DFT results

Q: What does r2SCAN give for Nb3MoSi2 (space group Fmm2)?
A: The conventional cell volume (Z = 4) is 379.0 Å³.

Q: What does SevenNet-0 (machine-learned potential) give for CaTa2O6 (space group P42/mnm)?
A: The conventional cell volume (18 atoms) is 233.2 Å³ and the volume per atom is 12.95 Å³.

Q: What does r2SCAN give for Hf<sub>2</sub>GeP (space group P6<sub>3</sub>/mmc, no. 194)?
A: The conventional cell volume (Z = 2) is 152.4 Å³.

Task: estimate the r2SCAN+rVV10 result for Tl2AgMgBr5 (space group Cmc21).
Answer: conventional cell volume (Z = 4) 1049 Å³

Task: estimate the r2SCAN result for AuLi<sub>2</sub>PSe<sub>4</sub> (space group I-42m, no. 121).
Answer: conventional cell volume 367.6 Å³, number of formula units Z 2 and volume per atom 22.97 Å³

Task: estimate the rev-vdW-DF2 result for Ge2SSe3 (space group P3m1).
Answer: conventional cell volume 135.8 Å³ and number of formula units Z 1

Q: What does PBEsol give for MgCd<sub>4</sub>HgSe<sub>3</sub>S<sub>3</sub> (space group Cm, no. 8)?
A: The conventional cell volume (Z = 2) is 629.5 Å³.

Q: What does r2SCAN give for Ba<sub>2</sub>PtPdGe<sub>4</sub> (space group Amm2, no. 38)?
A: The conventional cell volume (16 atoms) is 375.7 Å³.